Calculated properties

Na2SrSiS4 (space group I-42m) by PET-MAD-S 1.6 (machine-learned potential) => conventional cell volume 375.0 Å³, number of formula units Z 2, volume per atom 23.44 Å³
CaPd4Bi2 (space group P42/mnm) by r2SCAN => unit-cell volume (Z = 2) 290.3 Å³
Pd4PtZn5 (space group P4/mmm) by r2SCAN => volume of the conventional unit cell (10 atoms) 139.6 Å³, volume per atom 13.96 Å³
Sn2PbSi (space group P3m1) by PBE => volume of the conventional unit cell 133.4 Å³, number of atoms in the cell 4
Li2O (space group Fm-3m) by HSE06 => unit cell volume 95.28 Å³, number of atoms in the cell 12
Ta5Rh (space group P4/mmm) by SCAN+rVV10 => cell volume V (6 atoms) 100.7 Å³, volume per atom 16.78 Å³
ordered Si0.375Ge0.625 (space group P-43m) by LDA => conventional cell volume (8 atoms) 167.1 Å³, volume per atom 20.88 Å³
ZrFePd4 (space group F-43m) by PET-OMat-S (machine-learned potential) => unit cell volume 399.9 Å³, number of formula units Z 4